First-principles data

crystal & space group & functional & unit-cell volume (24 atoms) [Å³] & volume per atom [Å³] \\
\hline
Cl2O & I41/amd & rev-vdW-DF2 & 502.3 & 20.93 \\